{"compound": "tetragonal Ge2MoNb2", "space_group": "No. 127", "method": "DFT (PBEsol)", "minimum optical phonon frequency ω_min at the Γ point (imaginary modes negative) [cm⁻¹]": 97.94}
{"compound": "trigonal Cl6LaNaPb", "space_group": "No. 163", "method": "r2SCAN+rVV10", "distance between the nearest sodium and chlorine atoms [Å]": 2.76, "distance between the nearest lanthanum and chlorine atoms [Å]": 2.79, "distance between the nearest lead and chlorine atoms [Å]": 2.89}